First-principles data

Within r²SCAN+rVV10, SnTl₂KBr₆ (space group P2₁/c) is found to have an E_above_hull of 69 meV atom⁻¹, a cohesive energy of 2.86 eV/atom, a volumetric mass density of 5.13 g/cc and a ΔHf (incl. SOC) of -1.018 eV/atom. Cs2LiCmI6 (space group Fm-3m) was studied in r²SCAN+rVV10, where its E_above_hull equals 3 meV atom⁻¹, its cohesive energy equals 3.24 eV/atom, its volumetric mass density equals 4.99 g/cc, its total magnetization equals 7 μB per formula unit and its ΔHf (incl. SOC) equals -1.610 eV/atom. Within r²SCAN+rVV10, Na2(OH)F (space group P21/m) is found to have an E_above_hull of 50 meV atom⁻¹, a cohesive energy of 3.69 eV/atom and a volumetric mass density of 2.51 g/cc. CaMn₃O₁₃P₃ (space group P2₁/m) was studied in r²SCAN+U, where its E_above_hull equals 3 meV atom⁻¹ and its volumetric mass density equals 3.61 g/cc. Within r2SCAN meta-GGA, CuRb₆Si₂O₈ (space group P-1) is found to have an E_above_hull of 0.0 meV atom⁻¹, a cohesive energy of 4.53 eV/atom and a volumetric mass density of 3.91 g/cc. Cr₄InCoSe₈ (space group F-43m) was studied in r2SCAN meta-GGA, where its E_above_hull equals 6 meV atom⁻¹, its cohesive energy equals 3.69 eV/atom and its volumetric mass density equals 5.57 g/cc. K3PaCl7 (space group Cm) was studied in r²SCAN+rVV10, where its E_above_hull equals 28 meV atom⁻¹, its cohesive energy equals 4.01 eV/atom, its volumetric mass density equals 2.92 g/cc and its ΔHf (incl. SOC) equals -2.302 eV/atom. Rb₃CaP₂O₈ (space group C2/m) was studied in r2SCAN meta-GGA, where its E_above_hull equals 30 meV atom⁻¹, its cohesive energy equals 4.94 eV/atom and its volumetric mass density equals 3.58 g/cc. Within r2SCAN meta-GGA, MoCaSr₂O₆ (space group C2/m) is found to have an E_above_hull of 10 meV atom⁻¹, a cohesive energy of 5.76 eV/atom and a volumetric mass density of 4.89 g/cc. SnTiO₃ (space group I4/m) was studied in r²SCAN+rVV10, where its E_above_hull equals 55 meV atom⁻¹, its cohesive energy equals 5.94 eV/atom, its volumetric mass density equals 5.06 g/cc and its ΔHf (incl. SOC) equals -2.553 eV/atom. Ga₄PbSrO₈ (space group Imm2) was studied in r2SCAN meta-GGA, where its E_above_hull equals 29 meV atom⁻¹, its cohesive energy equals 4.89 eV/atom, its volumetric mass density equals 5.79 g/cc and its ΔHf (incl. SOC) equals -2.102 eV/atom. Within r²SCAN+U, Tl2Cu3(SeO3)4 (space group P-1) is found to have an E_above_hull of 1 meV atom⁻¹, a volumetric mass density of 5.66 g/cc and a ΔHf (incl. SOC) of -0.892 eV/atom. PuNa₂RbI₆ (space group R3) was studied in r²SCAN+rVV10, where its E_above_hull equals 44 meV atom⁻¹, its cohesive energy equals 3.02 eV/atom, its volumetric mass density equals 4.48 g/cc and its ΔHf (incl. SOC) equals -1.447 eV/atom. Within r2SCAN meta-GGA, MoBa₃O₆ (space group R-3) is found to have an E_above_hull of 60 meV atom⁻¹, a cohesive energy of 5.63 eV/atom and a volumetric mass density of 5.45 g/cc. Within r²SCAN+U, VB2O4 (space group C2/c) is found to have an E_above_hull of 0.0 meV atom⁻¹ and a volumetric mass density of 4.04 g/cc. NbS4 (space group C2/c) was studied in r²SCAN+rVV10, where its E_above_hull equals 16 meV atom⁻¹, its cohesive energy equals 4.58 eV/atom and its volumetric mass density equals 3.27 g/cc. Measurements on NbS4 (amorphous) find a density of 3.38 g/cm³ (mechanochemically prepared powder, gas pycnometry). Within r²SCAN+rVV10, ThIn₂PbTe₄ (space group P2/m) is found to have an E_above_hull of 50 meV atom⁻¹, a cohesive energy of 3.81 eV/atom, a volumetric mass density of 6.93 g/cc and a ΔHf (incl. SOC) of -0.688 eV/atom. Within r²SCAN+rVV10, C₉H₉N₃O₅ (space group P-1) is found to have an E_above_hull of 439 meV atom⁻¹, a cohesive energy of 4.78 eV/atom and a volumetric mass density of 1.64 g/cc. Within r²SCAN+U, AgNiS₂O₈ (space group P-1) is found to have an E_above_hull of 44 meV atom⁻¹ and a volumetric mass density of 3.97 g/cc. MnY₂Te₄ (space group Fd-3m) was studied in r²SCAN+rVV10, where its E_above_hull equals 28 meV atom⁻¹, its cohesive energy equals 4.50 eV/atom, its volumetric mass density equals 5.19 g/cc and its ΔHf (incl. SOC) equals -1.329 eV/atom. Pu₄CeO₁₀ (space group I4/mmm) was studied in r2SCAN meta-GGA, where its E_above_hull equals 9 meV atom⁻¹, its cohesive energy equals 6.62 eV/atom, its volumetric mass density equals 10.71 g/cc and its ΔHf (incl. SOC) equals -3.637 eV/atom. YVF6 (space group Fm-3m) was studied in r²SCAN+U, where its E_above_hull equals 53 meV atom⁻¹ and its volumetric mass density equals 3.03 g/cc. RbBrCl₂ (space group R-3m) was studied in r²SCAN+rVV10, where its E_above_hull equals 0.0 meV atom⁻¹, its cohesive energy equals 2.51 eV/atom and its volumetric mass density equals 3.36 g/cc. Mg₂LiK₃Cl₈ (space group P-3m1) was studied in r²SCAN+rVV10, where its E_above_hull equals 78 meV atom⁻¹, its cohesive energy equals 3.51 eV/atom and its volumetric mass density equals 2.03 g/cc.